HISS predicts that CaCr4MnSe8 in No. 216 (+1% [111] uniaxial strain) has a magnetic moment of 1.21 μB per atom.

r²SCAN+D3(BJ) gives Zn6SSe5 in P3m1 a volume per atom of 21.9 A^3/atom.

PBEsol gives S_O (4-fold site) in CaO3Ti in No. 74 (1/24 substitution) a substitution energy E_sub of 4.28 eV.

HSE06+D3 gives a 2D sheet of Sb6Se2Te7 in No. 8 (2-layer stack) (remark: doubtful) a CBM depth below vacuum of 4.18 eV.

r2SCAN gives Gd7Pd3 in P63mc a Drude plasma energy ħΩ_p of 1.47 eV, a root-mean-square Fermi velocity of 2.00 ×10⁵ m/s, a resistivity–mean free path product (ρλ) of 51.4 ×10⁻¹⁶ Ω m², a minimum unscreened plasma frequency of 1.29 eV, a maximum Drude plasma frequency of 1.76 eV and a resistivity–mean free path product along the best axis of 35.1 ×10⁻¹⁶ Ω m².

r2SCAN predicts that Na4Se4Sn(001) in No. 114 (film thickness 10.9 Å) has a valence band maximum below the vacuum level of 5.91 eV.

HSE06 predicts that Cr migration by the interstitial mechanism in In2O3 in Ia-3 (bixbyite, charge +3, unpaired electrons: 3) (remark: r2SCAN's barrier changed by -0.30 eV from the smaller supercell to the larger, so it may not be converged in the cell's size) has a migration barrier in all three dimensions of 1.48 eV.

r2SCAN gives Ge3Ir2Ti3 in No. 189 a magnetic moment of 0.05 μB per atom.

r2SCAN predicts that SrPd2As2 in I4/mmm has an enthalpy of formation of -0.84 eV per atom.

r²SCAN+rVV10 gives C12H9NO4S2 in No. 2 a per-atom electron population of the occupied N(2p) states of 4.0, a barycentre of the filled part of the N 2p band referenced to the valence band edge E_v of -4.69 eV, a per-atom electron population of the occupied S(3p) states of 1.7 and a barycentre of the filled part of the S 3p band referenced to the valence band edge E_v of -6.90 eV.

r²SCAN with spin–orbit coupling gives Ba3S6ScY in No. 167 a depth of the split-off band below the valence-band maximum of 0.12 eV, a magnitude of the valence-band spin splitting of 0.00 meV, a k-linear spin-splitting coefficient of the valence band of 0.00 eV Å, a spin-orbit-induced spin splitting in the conduction band of 0.00 meV and a spin-splitting parameter α of the conduction band of 0.00 eV Å.

r2SCAN predicts that GaO4ScZn in No. 160 (at T = 600 K) has a κ_lat (a axis) of 7.6 W/m-K, a b-direction phonon thermal conductivity k_ph of 7.6 W/m-K and a lattice thermal conductivity along [001] of 4.6 W/m-K.

r²SCAN+rVV10 predicts that CuK3Te2 in No. 167 has a distance to the convex hull of 58 meV atom⁻¹, a crystal binding energy relative to isolated atoms of 2.88 eV per atom, a density of 3.04 g/cm^3 and an E_form (SOC) of -0.893 eV per atom.

r²SCAN+rVV10 with HSE06 band edges gives Se_Sb in As3SbSe6 in No. 11 a charge-state transition level (1+/1-) referenced to the VBM of 0.19 eV and a charge-state transition level (1+/1-) under the CBM of 0.75 eV.

r2SCAN gives CuS2Sr in No. 63 (remark: metallic, and in good metals electrons carry most of the heat) a ratio of bulk modulus to shear modulus of 2.19, a v_l of 4.66 km s⁻¹, a transverse wave speed c_T of 2.48 km s⁻¹, an average speed of sound of 2.77 km s⁻¹, a T_D of 290 K and a theoretical minimum κ_L of 0.66 W/m-K.

r2SCAN predicts that Fe6Ni7Pt in No. 123 (4.5 GPa) has a volume per atom of 11.3 A^3/atom.

r2SCAN gives Al3RhS6 in R-3 a distance to the convex hull of 81 meV atom⁻¹, a crystal binding energy relative to isolated atoms of 4.40 eV per atom and a density of 3.57 g/cm^3.

HSE06 predicts that BrH2Lu in No. 166 has a calculated minimum direct band gap of 2.74 eV and a calculated band gap including spin-orbit coupling of 2.30 eV.

r2SCAN predicts that V6CoGa in P4/mmm (remark: the magnetic order is undecided) has a maximum on-site magnetic moment of 1.39 μ_B, a J_s of 0.11 T, a magnitude of the spin polarisation P at the Fermi energy of 2 % and a FM stabilisation energy against the most favourable competing order of -9 meV per magnetic atom.

r²SCAN with spin–orbit coupling gives valence-band holes in Cd3SSe2 in No. 9 a S (900 K, doping 1e+18 cm⁻³) of 692 μV/K, a S (900 K, doping 1e+19 cm⁻³) of 501 μV/K, a S (900 K, doping 1e+20 cm⁻³) of 308 μV/K and a S (900 K, doping 1e+21 cm⁻³) of 140 μV/K.

r2SCAN gives SmRh3Si2 in P6/mmm a volume-normalized absorption cross section of a small nanosphere in water (400–700 nm) of 21 μm²/μm³ and a volume-normalized absorption cross section of a small nanosphere in water (700–1350 nm) of 3.7 μm²/μm³.

r2SCAN gives B2Ir5La2 in No. 166 a ρλ along the worst axis of 32.6 ×10⁻¹⁶ Ω m².

a learned potential predicts that BeSiP2 in I-42d (pair: Be Si) has a lowest two-atom swap energy from a machine-learned potential (MLIP-relaxed cells, no DFT relaxation) of 1.33 eV and a MLIP energy of the most stable alternative ordering relative to the crystal (smallest cells, or any cell if clearly below the crystal, relaxed with the MLIP but not DFT) of 6 meV atom⁻¹.

rev-vdW-DF2 gives Ag2BrCs3 in No. 123 a lowest q = 0 optical phonon frequency ν_opt (minus sign if imaginary) of 27.84 cm^-1.